Calculated properties

Q: What does r²SCAN give for Cs2RbWBr6 (space group Fm-3m)?
A: The cell volume (40 atoms) is 1528 Å³.

Q: What does PET-OMAD-S (machine-learned potential) give for tetragonal MgLa2Y (space group P4/mmm, No. 123) (remark: doubtful: it relaxed to a cell whose proportions differ from the given one's by over 8%)?
A: The cell volume is 125.5 Å³ and the number of formula units Z is 1.

Q: What does rev-vdW-DF2 give for Pr5Bi4Te (space group R-3m)?
A: The cell volume (hexagonal axes, Z = 3) is 1023 Å³.

Q: What does GFN1-xTB (tight binding) give for Mo3S2Se4 (space group P3m1) (remark: doubtful: it relaxed to a cell whose proportions differ from the given one's by over 8%)?
A: The cell volume (9 atoms) is 178.2 Å³ and the volume per atom is 19.81 Å³.

Task: estimate the MACE-MPA-0 (machine-learned potential) result for HfZr2NbO8 (space group I-4).
Answer: cell volume (Z = 2) 276.1 Å³

Task: estimate the r²SCAN result for Li4(C2)(CN2) (space group P4/mmm).
Answer: cell volume (9 atoms) 110.1 Å³

Q: What does revPBE give for rhombohedral InBPAs (space group R3m, No. 160)?
A: The cell volume (hexagonal axes, 12 atoms) is 243.2 Å³.

Task: estimate the GGA-PBEsol result for tetragonal Ta3W2V (space group P4/mmm, No. 123).
Answer: cell volume 96.97 Å³ and number of atoms in the cell 6

Task: estimate the GGA-PBEsol result for TaFe2Cu3 (space group P6/mmm).
Answer: cell volume (Z = 1) 75.84 Å³

Q: What does r²SCAN give for rhombohedral Zr3V3Au2 (space group R32, No. 155)?
A: The cell volume (hexagonal axes, 24 atoms) is 422.0 Å³ and the volume per atom is 17.58 Å³.

Q: What does r²SCAN give for tetragonal Sc6RuPd (space group I4/mmm, No. 139)?
A: The cell volume is 338.4 Å³ and the number of atoms in the cell is 16.

Q: What does r2SCAN+rVV10 give for hexagonal SiSe2 (space group P6_3mc, No. 186)?
A: The cell volume is 130.3 Å³ and the number of formula units Z is 2.

Q: What does PET-OMat-S (machine-learned potential) give for trigonal SnGe4C (space group P3m1, No. 156)?
A: The cell volume is 130.9 Å³ and the number of atoms in the cell is 6.

Q: What does SevenNet-l3i5 (machine-learned potential) give for trigonal LaHfPt2Ge2 (space group P-3m1, No. 164)?
A: The cell volume (6 atoms) is 122.0 Å³ and the volume per atom is 20.33 Å³.

Task: estimate the r2SCAN+U result for hexagonal BaMnCrO6 (space group P6_3mc, No. 186).
Answer: cell volume (Z = 2) 247.7 Å³ and volume per atom 13.76 Å³

Task: estimate the r2SCAN+rVV10 result for rhombohedral Au3Tl3P2 (space group R-3m, No. 166).
Answer: cell volume (hexagonal axes) 590.9 Å³ and number of formula units Z 3